formula	space group	functional	result
GaPdSm	#62	r2SCAN	unit cell volume 243.2 Å³; number of atoms in the cell 12
Ti	P6/mmm	GFN1-xTB (tight binding)	unit cell volume 54.54 Å³; number of atoms in the cell 3; volume per atom 18.18 Å³
Cr₂Ba₃S₆	#167	r2SCAN	conventional cell volume (hexagonal axes) 1574 Å³; number of formula units Z 6; volume per atom 23.85 Å³
NaBa3Mg8(PO4)8	P-1	r²SCAN0	cell volume V (52 atoms) 777.9 Å³; volume per atom 14.96 Å³